{"compound": "Sn3Ge3Si4", "space_group": "Imm2", "method": "r2SCAN meta-GGA", "enthalpy of mixing ΔH_mix from the Imm2 end members Ge3Si2 and Sn3Si2 [meV/atom]": 26.92}